crystal & space group & theory & remark & result & experiment \\
\hline
Zn4Ba3Si2 & C2/m & r2SCAN & - & formation energy relative to the convex hull 30 meV per atom; cohesive energy Ec 2.74 eV atom⁻¹; DOS at EF 0.49 per eV per atom; bare Sommerfeld coefficient 10.44 mJ/(mol K²); ρ_calc 4.91 g cm⁻³ & - \\
Ca3Ir2Si4 & C2/m & r2SCAN & - & formation energy relative to the convex hull 68 meV per atom; cohesive energy Ec 5.12 eV atom⁻¹; DOS at EF 0.44 per eV per atom; bare Sommerfeld coefficient 9.27 mJ/(mol K²); ρ_calc 5.82 g cm⁻³; SOC-corrected formation energy -0.762 eV atom⁻¹ & - \\
La2Pd2GeP & P-6m2 & r2SCAN & - & formation energy relative to the convex hull 11 meV per atom; cohesive energy Ec 5.11 eV atom⁻¹; DOS at EF 0.48 per eV per atom; bare Sommerfeld coefficient 6.72 mJ/(mol K²); ρ_calc 7.42 g cm⁻³ & - \\
LiBa2AlGe2 & Ibam & r2SCAN & - & formation energy relative to the convex hull 0.0 meV per atom; cohesive energy Ec 3.46 eV atom⁻¹; DOS at EF 0.07 per eV per atom; bare Sommerfeld coefficient 1.02 mJ/(mol K²); ρ_calc 4.64 g cm⁻³ & - \\
NiAs-type TiS & - & r2SCAN & - & formation energy relative to the convex hull 65 meV per atom; cohesive energy Ec 5.40 eV atom⁻¹; DOS at EF 0.71 per eV per atom; bare Sommerfeld coefficient 3.32 mJ/(mol K²); ρ_calc 4.48 g cm⁻³ & density = 4.46 g/cm³ \\
AlAg6Mg & P4/mmm & r2SCAN & - & formation energy relative to the convex hull 23 meV per atom; cohesive energy Ec 2.89 eV atom⁻¹; DOS at EF 0.26 per eV per atom; bare Sommerfeld coefficient 4.96 mJ/(mol K²); ρ_calc 8.51 g cm⁻³ & - \\
CuPd9Nb2 & P4/mmm & r2SCAN & - & formation energy relative to the convex hull 5 meV per atom; cohesive energy Ec 4.82 eV atom⁻¹; DOS at EF 0.30 per eV per atom; bare Sommerfeld coefficient 8.4 mJ/(mol K²); ρ_calc 11.17 g cm⁻³ & - \\
ThCuSi & P-6m2 & r2SCAN & - & formation energy relative to the convex hull 0.0 meV per atom; cohesive energy Ec 5.51 eV atom⁻¹; DOS at EF 0.60 per eV per atom; bare Sommerfeld coefficient 4.26 mJ/(mol K²); ρ_calc 8.87 g cm⁻³; SOC-corrected formation energy -0.687 eV atom⁻¹ & - \\
Ga2Zn9Sr3 & Immm & r2SCAN & - & formation energy relative to the convex hull 94 meV per atom; cohesive energy Ec 1.98 eV atom⁻¹; DOS at EF 0.40 per eV per atom; bare Sommerfeld coefficient 13.3 mJ/(mol K²); ρ_calc 5.86 g cm⁻³ & - \\
Ba5Ga5Si & P-6m2 & r2SCAN & - & formation energy relative to the convex hull 26 meV per atom; cohesive energy Ec 3.14 eV atom⁻¹; DOS at EF 0.44 per eV per atom; bare Sommerfeld coefficient 11.4 mJ/(mol K²); ρ_calc 5.32 g cm⁻³ & - \\
Fe2MnTi3 & P4/mmm & r2SCAN & - & formation energy relative to the convex hull 10 meV per atom; cohesive energy Ec 4.62 eV atom⁻¹; DOS at EF 0.36 per eV per atom; bare Sommerfeld coefficient 5.04 mJ/(mol K²); ρ_calc 6.65 g cm⁻³ & - \\
AuCu2Y2 & C2/m & r2SCAN & - & formation energy relative to the convex hull 78 meV per atom; cohesive energy Ec 4.34 eV atom⁻¹; DOS at EF 0.62 per eV per atom; bare Sommerfeld coefficient 7.35 mJ/(mol K²); ρ_calc 8.09 g cm⁻³; SOC-corrected formation energy -0.469 eV atom⁻¹ & - \\
NiCu4Au2 & I4/mmm & r2SCAN & - & formation energy relative to the convex hull 103 meV per atom; cohesive energy Ec 3.80 eV atom⁻¹; DOS at EF 0.40 per eV per atom; bare Sommerfeld coefficient 6.58 mJ/(mol K²); ρ_calc 11.89 g cm⁻³; SOC-corrected formation energy 0.052 eV atom⁻¹ & - \\
ZrInMnSe3 & Cmcm & r2SCAN & - & formation energy relative to the convex hull 77 meV per atom; cohesive energy Ec 4.18 eV atom⁻¹; DOS at EF 0.33 per eV per atom; bare Sommerfeld coefficient 4.68 mJ/(mol K²); ρ_calc 5.68 g cm⁻³ & - \\
AuNdGe & P6_3mc & r2SCAN & 4f levels left out & formation energy relative to the convex hull 0.0 meV per atom; DOS at EF 0.26 per eV per atom; bare Sommerfeld coefficient 1.86 mJ/(mol K²); ρ_calc 10.08 g cm⁻³; SOC-corrected formation energy -0.932 eV atom⁻¹ & - \\
Ce2AmBi3 & P-3m1 & r2SCAN+rVV10 & - & formation energy relative to the convex hull 33 meV per atom; cohesive energy Ec 4.17 eV atom⁻¹; DOS at EF 1.27 per eV per atom; bare Sommerfeld coefficient 18.00 mJ/(mol K²); ρ_calc 9.19 g cm⁻³; SOC-corrected formation energy -0.974 eV atom⁻¹ & - \\